TiVO4 (space group Pmc21, orthorhombic) / CHGNet 0.3.0 (machine-learned potential) / volume of the conventional unit cell (12 atoms): 139.0 Å³ / volume per atom: 11.59 Å³
Hf2TaNbRe2 (space group C2/m) / GGA-PBE / unit cell volume: 224.2 Å³ / number of formula units Z: 2 / volume per atom: 18.68 Å³